formula & space group & functional & result \\
\hline
C₃H₁₀CaCl₂N₂O₄ & P-1, no. 2 & r²SCAN+rVV10 & effective mass of holes at 10° to the c-axis 5.2 mₑ; hole mass along an axis tilted 4° from [1−10] 8.9 mₑ; hole mass along an axis tilted 25° from [110] 29 mₑ \\
LiRuTeO₆ & P4₂nm, no. 102 & r2SCAN & hole effective mass in the ab plane 6.1 mₑ; c-axis hole mass mh,c 3.8 mₑ \\
Na3In3GeO8 & R-3m & r2SCAN & hole effective mass in the ab plane 2.1 mₑ \\
Rb₃Ag₃MgCl₈ & R-3m, no. 166 & r²SCAN+rVV10 & hole effective mass in the ab plane 4.1 mₑ; c-axis hole mass mh,c 9.0 mₑ \\
Y₂(SeO₄)₃ & R-3c, no. 167 & r2SCAN & hole effective mass in the ab plane 12 mₑ; c-axis hole mass mh,c 9.2 mₑ \\
RaLa₃Ni₂O₈ & Amm2, no. 38 & r²SCAN+U & c-axis hole mass mh,c 0.99 mₑ; effective mass of holes in the b direction 1.1 mₑ; hole eff. mass (a direction) 5.8 mₑ \\
(NO₂)₂(S₃O₁₀) & Cc, no. 9 & r²SCAN+rVV10 & c-axis hole mass mh,c 3.1 mₑ; effective mass of holes in the b direction 6.2 mₑ \\
ordered Ba₀.₅Ca₀.₅Te & C2/m, no. 12 & r²SCAN+rVV10 & mh* (11° from c*) 0.46 mₑ; effective mass of holes in the b direction 0.76 mₑ; effective mass of holes at 11° to the a-axis 0.77 mₑ \\
Pt₃TeO₈ & P6₃mc, no. 186 & r2SCAN & hole effective mass in the ab plane 3.0 mₑ; c-axis hole mass mh,c 0.52 mₑ \\
SnB₁₂H₁₂ & C2/c, no. 15 & r2SCAN & hole mass along an axis tilted 6° from [10−1] 1.0 mₑ; mh* (28° from a*) 3.5 mₑ; effective mass of holes in the b direction 9.2 mₑ \\
LaAuN & I4/mmm, no. 139 & r2SCAN & hole effective mass in the ab plane 0.23 mₑ; c-axis hole mass mh,c 40 mₑ \\
NaPHSe3 & C2/m & r2SCAN & effective mass of holes in the b direction 0.63 mₑ; effective mass of holes at 4° to the a-axis 0.66 mₑ; mh* (4° from c*) 8.8 mₑ \\
Ca₂(Se₂O₅)(SeO₃) & P-1, no. 2 & r2SCAN & effective mass of holes at 28° to the c-axis 4.1 mₑ; hole effective mass mh* at 24° from the b* axis 6.7 mₑ; mh* (18° from a*) 32 mₑ \\
Rb3Sr2PuO6 & C2/m & r2SCAN & effective mass of holes in the b direction 7.3 mₑ; mh* (15° from a*) 12 mₑ; effective mass of holes at 15° to the c-axis 35 mₑ \\
NdSmO₂(O₂) & Cm, no. 8 & r2SCAN & effective mass of holes in the b direction 0.93 mₑ; mh* (13° from a*) 1.6 mₑ; effective mass of holes at 13° to the c-axis 3.8 mₑ \\
SrCa₂HgF₈ & Pmmm, no. 47 & r2SCAN & hole eff. mass (a direction) 2.4 mₑ; effective mass of holes in the b direction 3.7 mₑ \\